Simulation summary

crystal; space group; system; method; result
Ga4Y3La2; P21/c, monoclinic; -; r²SCAN; "E_above_hull 0.0 meV per atom; cohesive energy 4.19 eV/atom; DOS at E_F 0.68 per eV per atom; band-structure Sommerfeld coefficient γ_band 14.49 mJ/(mol K²); volumetric mass density 5.67 g/cm³"
In3Rh4Nb; I4/mmm, tetragonal; -; r²SCAN; "E_above_hull 0.0 meV per atom; cohesive energy 4.96 eV/atom; DOS at E_F 0.21 per eV per atom; band-structure Sommerfeld coefficient γ_band 3.92 mJ/(mol K²); volumetric mass density 10.79 g/cm³"
ZnRu4Hf3; P4/mmm, tetragonal; -; r²SCAN; "E_above_hull 20 meV per atom; cohesive energy 6.38 eV/atom; DOS at E_F 0.41 per eV per atom; band-structure Sommerfeld coefficient γ_band 7.76 mJ/(mol K²); volumetric mass density 13.06 g/cm³; heat of formation with spin-orbit effects included -0.664 eV/atom"
W2TaTi; Pmmm, orthorhombic; -; PBEsol+DMFT; γ_el 13.728 mJ/(mol K²)
Au2PtPd; P4/mmm, tetragonal; -; r²SCAN; "E_above_hull 66 meV per atom; cohesive energy 4.17 eV/atom; DOS at E_F 0.66 per eV per atom; band-structure Sommerfeld coefficient γ_band 6.24 mJ/(mol K²); volumetric mass density 17.79 g/cm³; heat of formation with spin-orbit effects included -0.023 eV/atom"
WNbTa; Cmcm, orthorhombic; -; r²SCAN; "E_above_hull 22 meV per atom; cohesive energy 7.50 eV/atom; DOS at E_F 0.95 per eV per atom; band-structure Sommerfeld coefficient γ_band 6.72 mJ/(mol K²); volumetric mass density 14.71 g/cm³; heat of formation with spin-orbit effects included -0.043 eV/atom"
Ni4Co; R-3m, rhombohedral; -; r²SCAN; "S_vib at 50 K 5.5 J/(mol K); S_vib at 100 K 32.5 J/(mol K); S_vib at 200 K 91.5 J/(mol K); S_vib at 298 K 135.5 J/(mol K); S_vib at 600 K 218.5 J/(mol K); S_vib at 1000 K 281.5 J/(mol K)"
MgBa2Li6; C2/m, monoclinic; -; r2SCAN+rVV10, harmonic, at constant volume; harmonic vibrational heat capacity at 298 K calculated with r2SCAN 210.6 J/(mol K)
Ca3Ga5; Cmcm; -; r2SCAN, quasi-harmonic to first order, at constant pressure, with the electrons' part, if any; C_P (r²SCAN, T = 300 K) 196.8 J/(mol K)
GaCoBa2; R3m, rhombohedral; -0.5% uniaxial deformation along [11-20]; PBEsol+DMFT; γ_el 11.300 mJ/(mol K²)
VZrS4; P2/m, monoclinic; -; PBEsol+DMFT; γ_el 24.000 mJ/(mol K²)
Al3GaAu4Sr2; P-4m2, tetragonal; -; r²SCAN; "E_above_hull 14 meV per atom; cohesive energy 3.77 eV/atom; DOS at E_F 0.44 per eV per atom; band-structure Sommerfeld coefficient γ_band 10.4 mJ/(mol K²); volumetric mass density 8.70 g/cm³; heat of formation with spin-orbit effects included -0.701 eV/atom"